First-principles data

crystal; symmetry; theory; volume [Å³ per atom]
Np2NaF7; C2/m, #12; r2SCAN meta-GGA; 16.0
KBa2CoO6; Ibam, #72; r2SCAN+U; 16.6